crystal, symmetry, functional, result
hexagonal Sc2ZnSnO6, #187, PBE, volume of the unit cell 125.4 Å³; number of atoms in the cell 10
GdCuAl, P-62m, r2SCAN, volume of the unit cell 173.6 Å³; number of formula units Z 3
monoclinic Hf4Se3S5, #8, PBEsol+D3(BJ)-ATM, volume of the unit cell 514.5 Å³; number of formula units Z 2; volume per atom 21.44 Å³
trigonal ordered BSe0.5S0.5, #156, r²SCAN+rVV10, volume of the unit cell (4 atoms) 60.76 Å³